1. Y6IrO12 in R-3: r²SCAN with the gap of HSE06, with independent particles thin-film extinction coefficient (k) at λ = 193 nm 0.42, thin-film refractive index (n) at λ = 193 nm 2.53